Simulation summary

1. orthorhombic F6FrInMn [Imma, No. 74]: r2SCAN+U cell volume V (Z = 4) 664.2 Å³
2. DyMn6Sn6 [P6/mmm]: DFT-PBE cell volume V 231.1 Å³, number of formula units Z 1, volume per atom 17.78 Å³
3. monoclinic MoNiRu2 [P2/m, No. 10]: DFT-PBEsol cell volume V 53.30 Å³, number of formula units Z 1
4. Mg2Zn2SeTe3 [P-4m2]: PBEsol+D3(BJ) cell volume V 223.0 Å³, number of formula units Z 1
5. hexagonal Al2Mg6Rh [P-62m, No. 189]: DFT-r2SCAN cell volume V 172.1 Å³, number of atoms in the cell 9, volume per atom 19.12 Å³
6. Ba2EuCaMg2 [I4/mmm]: DFT-PBEsol (remark: not the ground state) cell volume V (24 atoms) 948.2 Å³
7. orthorhombic CsNa2O6RbTiZr [Amm2, No. 38]: DFT-PBEsol cell volume V 388.1 Å³, number of atoms in the cell 24
8. trigonal HgPbS3Zn [P3m1, No. 156]: MACE-MPA-0 (machine-learned potential) cell volume V (6 atoms) 161.9 Å³
9. orthorhombic terbium manganite: PBE+D3 cell volume V 227.0 Å³, number of atoms in the cell 20, volume per atom 11.35 Å³
10. orthorhombic Cl3K2P3Ta2 [Amm2, No. 38]: MACE-MPA-0 (machine-learned potential) cell volume V 462.7 Å³, number of atoms in the cell 20
11. hexagonal S2ScTa [P-6m2, No. 187]: DFT-PBEsol cell volume V 77.33 Å³, number of atoms in the cell 4
12. rhombohedral Ag3Co4Pd [R-3m, No. 166]: DFT-PBEsol cell volume V (hexagonal axes, Z = 3) 322.9 Å³
13. Cr2C6SbTe2 [P-6m2]: SCAN cell volume V 196.8 Å³, number of atoms in the cell 11
14. rhombohedral NaTe2Zr [R-3m, No. 166]: DFT-r2SCAN cell volume V (hexagonal axes) 338.3 Å³, number of formula units Z 3
15. monoclinic Ag3Cu4Rh [P2/m, No. 10]: DFT-r2SCAN cell volume V 112.3 Å³, number of atoms in the cell 8
16. Ag [Fm-3m]: GFN1-xTB (tight binding) cell volume V 75.69 Å³, number of atoms in the cell 4